r2SCAN gives Al3NbO6 [R3m] a unit cell volume (hexagonal axes, Z = 3) of 288.3 Å³ and a volume per atom of 9.610 Å³.
r2SCAN predicts that Ca5GeP2 [Pnma, no. 62] has a cell volume V of 844.2 Å³ and a number of formula units Z of 4.
r²SCAN+D3(BJ) gives CdZn3O4 [Amm2, no. 38] a unit cell volume of 212.1 Å³ and a number of atoms in the cell of 16.
r²SCAN+U+rVV10 gives TlPbVCl6 [P312] a cell volume of 270.0 Å³ and a number of formula units Z of 1.
PET-OMat-S (machine-learned potential) predicts that CuPt-ordered InGaAs2 has a cell volume (hexagonal axes) of 321.3 Å³ and a number of formula units Z of 3.
mBEEF gives Ta4SnC2S [P-6m2, no. 187] a cell volume (8 atoms) of 114.7 Å³.
LDA predicts that Ga6AsSb5 [P3m1, no. 156] has a unit cell volume (12 atoms) of 322.4 Å³ and a volume per atom of 26.87 Å³.
r²SCAN+D3(BJ) predicts that Te [C2] has a unit cell volume (6 atoms) of 206.3 Å³ and a volume per atom of 34.38 Å³.